According to DFT-r2SCAN, Sr$_{5}$CaO$_{6}$ (strontium calcium oxide) in C2/m has a net moment per formula unit of 0.00 μB.